Simulation summary

InGeF3 (P21)
functional: r2SCAN+rVV10
E_hull: 220 meV per atom
crystal binding energy relative to isolated atoms: 3.93 eV atom⁻¹
mass per unit volume: 4.53 g/cm³

VO(SO4) (P-1)
functional: r2SCAN+U
E_hull: 20 meV per atom
mass per unit volume: 3.02 g/cm³
expt.: VO(SO4) (α, P4/n): density 3.36 g/cm³ (powder, X-ray density)

C12H12BrIO2 (P-1, No. 2)
functional: r2SCAN+rVV10
E_hull: 215 meV per atom
crystal binding energy relative to isolated atoms: 4.74 eV atom⁻¹
mass per unit volume: 2.06 g/cm³
formation energy with SOC: -0.131 eV atom⁻¹

Al3EuLaO7 (P21, No. 4)
functional: r2SCAN
E_hull: 0.0 meV per atom
crystal binding energy relative to isolated atoms: 6.49 eV atom⁻¹
mass per unit volume: 4.94 g/cm³